Simulation summary

## zinc-blende CdTe (space group F-43m), Ru on Cd's site, in the growth that favours it most
r2SCAN+rVV10 with HSE06 band edges results
defect formation energy at mid-gap: 2.64 eV

## Cd3SeS2 (space group Fdd2, orthorhombic), H_i, in the growth that favours it most
r2SCAN+rVV10 with HSE06 band edges results
remark: further charges may be stable
defect formation energy at mid-gap: 1.25 eV

## NaCl-type lanthanum monophosphide, Si_P, in the growth that favours it most
r2SCAN+rVV10 with HSE06 band edges results
defect formation energy at mid-gap: 1.06 eV

## RhSnS (space group P21/c), Cl on S's site, in the growth that favours it most
r2SCAN with HSE06 band edges results
remark: further charges may be stable
defect formation energy at mid-gap: 1.19 eV

## Rb2Pt(CN)4 (space group Imma), interstitial H, in the growth that favours it most
r2SCAN with HSE06 band edges results
defect formation energy at mid-gap: 1.19 eV

## Mg2Al2S5 (space group P-3m1, trigonal), Ni_Mg, in the growth that favours it most
r2SCAN+rVV10 with HSE06 band edges results
defect formation energy at mid-gap: 0.32 eV

## AgCuZnSiTe4 (space group I-4, tetragonal), H_i, in the growth that favours it most
r2SCAN+rVV10 with HSE06 band edges results
defect formation energy at mid-gap: 1.50 eV

## zinc aluminate spinel (space group Fd-3m, cubic), Al_Zn, in the growth that favours it most
r2SCAN with HSE06 band edges results
defect formation energy at mid-gap: -0.85 eV

## Ta2FePtSn2 (space group I-42d, tetragonal), V_Ta, in the growth that favours it most
r2SCAN with HSE06 band edges results
defect formation energy at mid-gap: 2.08 eV

## barium tetragermanate (space group P321, trigonal), As_Ge, site 2d at 1/3 2/3 0.1, in the growth that favours it most
r2SCAN with HSE06 band edges results
defect formation energy at mid-gap: -0.27 eV

## samarium oxide fluoride (space group R-3m, rhombohedral), Zr_Sm, in the growth that favours it most
r2SCAN with HSE06 band edges results
defect formation energy at mid-gap: -0.73 eV

## TiGeTe6 (space group C2/m, monoclinic), O_Te, site 4i at 0.37 0 0.54, in the growth that favours it most
r2SCAN+rVV10 with HSE06 band edges results
defect formation energy at mid-gap: 2.29 eV

## monoclinic gallia, H_O, site 4i at 0.5 0 0.76, in the growth that favours it most
r2SCAN with HSE06 band edges results
remark: further charges may be stable
defect formation energy at mid-gap: 0.56 eV

## orthorhombic silicon(IV) selenide, B_Si, in the growth that favours it most
r2SCAN+rVV10 with HSE06 band edges results
defect formation energy at mid-gap: 0.62 eV

## CdZn3O4 (space group Pmn21, orthorhombic), Al_Zn, site 2a at 0 0.82 0.5, in the growth that favours it most
r2SCAN with HSE06 band edges results
remark: further charges may be stable
defect formation energy at mid-gap: -1.08 eV

## bixbyite In2O3 (space group Ia-3), Zn on In's site, site 24d at 0.28 0 0.25, in the growth that favours it most
r2SCAN with HSE06 band edges results
defect formation energy at mid-gap: 1.90 eV

## trigonal lithium metaniobate, Na_Li, in the growth that favours it most
r2SCAN with HSE06 band edges results
defect formation energy at mid-gap: 0.50 eV

## vysotskite (PdS) (space group P42/m), Cl on S's site, in the growth that favours it most
r2SCAN with HSE06 band edges results
remark: further charges may be stable
defect formation energy at mid-gap: 0.07 eV

## YAlTeO6 (space group P-31c, trigonal), F_O, in the growth that favours it most
r2SCAN with HSE06 band edges results
remark: further charges may be stable
defect formation energy at mid-gap: 0.92 eV

## calcite-type scandium orthoborate, V_B, in the growth that favours it most
r2SCAN with HSE06 band edges results
defect formation energy at mid-gap: 3.00 eV

## BiInS3 (space group P21/m, monoclinic), S_In, in the growth that favours it most
r2SCAN+rVV10 with HSE06 band edges results
defect formation energy at mid-gap: 1.55 eV

## Na2PdO2 (space group Immm, orthorhombic), V_Pd, in the growth that favours it most
r2SCAN with HSE06 band edges results
remark: further charges may be stable
defect formation energy at mid-gap: 1.59 eV

## Mg3MoN4 (space group Pmn21, orthorhombic), V_Mg, site 2a at 0 0.16 0, in equilibrium with the phases into which the crystal would decompose
r2SCAN with HSE06 band edges results
remark: further charges may be stable
defect formation energy at mid-gap: 4.30 eV

## 24R-carborundum (space group R3m, rhombohedral), N_C, site 3a at 0 0 0.11, in the growth that favours it most
r2SCAN with HSE06 band edges results
defect formation energy at mid-gap: -0.02 eV

## schafarzikite-type MgSb2O4, V_Mg, in the growth that favours it most
r2SCAN with HSE06 band edges results
remark: further charges may be stable
defect formation energy at mid-gap: 2.95 eV

## Mg2Ga2SeS4 (space group P-3m1, trigonal), Li_Mg, in the growth that favours it most
r2SCAN+rVV10 with HSE06 band edges results
defect formation energy at mid-gap: 0.51 eV

## MgGa2SiN4 (space group I-42m, tetragonal), Si_Ga, in the growth that favours it most
r2SCAN with HSE06 band edges results
defect formation energy at mid-gap: -0.27 eV

## CsErZnSe3 (space group Cmcm), Er on Cs's site, in the growth that favours it most
r2SCAN+rVV10 with HSE06 band edges results
defect formation energy at mid-gap: 2.57 eV

## ullmannite-type IrSbSe, N_Se, in the growth that favours it most
r2SCAN with HSE06 band edges results
defect formation energy at mid-gap: 3.77 eV

## Ge3SiO8 (space group P3221, trigonal), O_i, in the growth that favours it most
r2SCAN with HSE06 band edges results
defect formation energy at mid-gap: 3.14 eV

## diamond-cubic Ge (space group Fd-3m), Cd on Ge's site, in the growth that favours it most
r2SCAN with HSE06 band edges results
remark: further charges may be stable
defect formation energy at mid-gap: 1.54 eV

## CdZn4O5 (space group I-4m2, tetragonal), Li_Zn, site 4e at 0 0 0.2, in the growth that favours it most
r2SCAN with HSE06 band edges results
remark: further charges may be stable
defect formation energy at mid-gap: 1.10 eV